Simulation summary

Q: What does r²SCAN shifted to the HSE06 gap give for rhombohedral NaS2V (R3m)?
A: The long-wavelength refractive index is 2.80, the high-frequency dielectric constant ε_∞ is 7.82, the optical constant n at 589 nm is 2.77, the birefringence in the long-wavelength limit is 0.893, the Δn at 589 nm is 0.553 and the photon energy hν at the 1 per micron onset of direct absorption is 1.68 eV.

Q: What does r²SCAN+U shifted to the HSE06 gap give for monoclinic FeLa2O6Pd (C2/m)?
A: The long-wavelength refractive index is 2.54, the high-frequency dielectric constant ε_∞ is 6.45, the optical constant n at 589 nm is 2.94, the birefringence in the long-wavelength limit is 0.152, the Δn at 589 nm is 0.353 and the photon energy hν at the 1 per micron onset of direct absorption is 1.95 eV.

Q: What does r²SCAN+rVV10 shifted to the HSE06 gap give for Cs2GdYTe4 (P-3m1)?
A: The long-wavelength refractive index is 2.47, the high-frequency dielectric constant ε_∞ is 6.12, the optical constant n at 589 nm is 2.79, the birefringence in the long-wavelength limit is 0.105, the Δn at 589 nm is 0.232 and the photon energy hν at the 1 per micron onset of direct absorption is 2.52 eV.

Task: estimate the r²SCAN+U shifted to the HSE06 gap result for brownmillerite-type Ca2Cr2O5.
Answer: long-wavelength refractive index 2.05, high-frequency dielectric constant ε_∞ 4.21, optical constant n at 589 nm 2.14, birefringence in the long-wavelength limit 0.216, Δn at 589 nm 0.320 and photon energy hν at the 1 per micron onset of direct absorption 2.68 eV

Task: estimate the r²SCAN+U+rVV10 shifted to the HSE06 gap result for monoclinic Br3CrIn (P2_1/c).
Answer: long-wavelength refractive index 2.18, high-frequency dielectric constant ε_∞ 4.74, optical constant n at 589 nm 2.31, birefringence in the long-wavelength limit 0.106, Δn at 589 nm 0.120 and photon energy hν at the 1 per micron onset of direct absorption 2.47 eV

Q: What does r²SCAN shifted to the HSE06 gap give for Ba2Pu2O7 (Imma)?
A: The long-wavelength refractive index is 2.09, the high-frequency dielectric constant ε_∞ is 4.37, the optical constant n at 589 nm is 2.17, the birefringence in the long-wavelength limit is 0.039, the Δn at 589 nm is 0.056 and the photon energy hν at the 1 per micron onset of direct absorption is 2.81 eV.

Q: What does r²SCAN shifted to the HSE06 gap give for monoclinic yttrium oxytungstate?
A: The long-wavelength refractive index is 2.10, the high-frequency dielectric constant ε_∞ is 4.40, the optical constant n at 589 nm is 2.15, the birefringence in the long-wavelength limit is 0.090, the Δn at 589 nm is 0.104 and the Abbe number V_d is 31.

Q: What does r²SCAN shifted to the HSE06 gap give for triclinic NaO7S2Tl (P-1)?
A: The long-wavelength refractive index is 1.68, the high-frequency dielectric constant ε_∞ is 2.81, the optical constant n at 589 nm is 1.69, the birefringence in the long-wavelength limit is 0.005, the Δn at 589 nm is 0.005 and the Abbe number V_d is 50.

Task: estimate the r²SCAN+U shifted to the HSE06 gap result for monoclinic CoF4Na (P2_1/c).
Answer: long-wavelength refractive index 1.53, high-frequency dielectric constant ε_∞ 2.35, optical constant n at 589 nm 1.56, birefringence in the long-wavelength limit 0.098, Δn at 589 nm 0.109 and Abbe number V_d 27

Q: What does r²SCAN shifted to the HSE06 gap + SOC give for LaBiOTe2 (P4/nmm)?
A: The long-wavelength refractive index is 5.61, the high-frequency dielectric constant ε_∞ is 31.4, the birefringence in the long-wavelength limit is 2.969, the Δn at 589 nm is 1.993 and the photon energy hν at the 1 per micron onset of direct absorption is 0.45 eV.

Task: estimate the r²SCAN shifted to the HSE06 gap result for tetragonal H4Na2Pt (I4/mmm).
Answer: long-wavelength refractive index 1.89, high-frequency dielectric constant ε_∞ 3.59, optical constant n at 589 nm 1.97, birefringence in the long-wavelength limit 0.003, Δn at 589 nm 0.051 and Abbe number V_d 14

Q: What does r²SCAN shifted to the HSE06 gap + SOC give for Rb6PbCl8 (R-3)?
A: The long-wavelength refractive index is 1.67, the high-frequency dielectric constant ε_∞ is 2.79, the optical constant n at 589 nm is 1.70, the birefringence in the long-wavelength limit is 0.004, the Δn at 589 nm is 0.004 and the Abbe number V_d is 28.